| crystal | space group | method | remark | result |
|---|---|---|---|---|
| Na$_{2}$C$_{13}$(BH$_{4}$) | P3 | optB86b-vdW | - | unit-cell volume 756.0 Å³; number of formula units Z 4 |
| platinous sulfide (PtS) | P4$_{2}$/mmc | r²SCAN | - | unit cell volume 74.68 Å³; number of formula units Z 2 |
| KBiZr$_{2}$O$_{6}$ | Fm-3m | r²SCAN | doubtful | conventional cell volume 565.7 Å³; number of formula units Z 4 |
| Al$_{4}$C$_{2}$Sn | R3m | GGA-PBE | - | cell volume V (hexagonal axes) 330.1 Å³; number of formula units Z 3 |
| Co$_{2}$Cu$_{3}$Al$_{3}$ | Pmmm | HSE | doubtful | conventional cell volume 102.3 Å³; number of formula units Z 1 |
| SnSi6C7 | R3m | SevenNet-0+D3(BJ) (machine-learned potential) | - | volume of the conventional unit cell (hexagonal axes, 42 atoms) 465.0 Å³; volume per atom 11.07 Å³ |
| Mo$_{2}$OF$_{8}$ | C2/m | vdW-DF-C09 | - | volume of the conventional unit cell (22 atoms) 322.6 Å³; volume per atom 14.66 Å³ |
| CaPdAg | Imma | GGA-PBEsol | - | unit cell volume (12 atoms) 234.8 Å³; volume per atom 19.57 Å³ |
| D03-ordered triiron aluminide | - | PBE+D3 | - | unit-cell volume (Z = 4) 183.5 Å³; volume per atom 11.47 Å³ |
| HfSnGe2O8 | Imm2 | r2SCAN+D3(BJ) | - | cell volume 258.9 Å³; number of atoms in the cell 24 |
| MgScV2N | P4/mmm | r²SCAN | - | volume of the conventional unit cell (5 atoms) 71.14 Å³ |
| magnesium telluride (MgTe) | R3m | HSE06+D3 | - | cell volume V (hexagonal axes) 960.6 Å³; number of formula units Z 15 |